Calculated properties

r2SCAN run on BaSrLaBiO₆ (001) (space group P1̄), outermost layer 2 O, subsurface LaBi, from the bulk band edges finished: surface ionisation energy = 5.38 eV